First-principles data

With r2SCAN+rVV10, we obtain for CuAlSnSe4 (I-4) a slope of Eg versus pressure of -3.1 meV/GPa, a calculated ∂Eg/∂(ln V) of 0.13 eV, a calculated derivative of the smallest direct gap with respect to ln V of 0.13 eV and a bulk modulus of 42.4 GPa.
Calculations on CdKAsO4 (R-3, #148) with r²SCAN yield a slope of Eg versus pressure of 54.1 meV/GPa, a calculated ∂Eg/∂(ln V) of -3.22 eV, a calculated derivative of the smallest direct gap with respect to ln V of -3.97 eV and a bulk modulus of 59.5 GPa.